{"formula": "Rb5GaCl6", "sg": "#12", "xc": "r2SCAN+rVV10", "convex hull distance ΔE_hull [meV/atom]": 73, "cohesive energy (E_coh) [eV atom⁻¹]": 3.26, "ρ_calc [g/cc]": 2.92}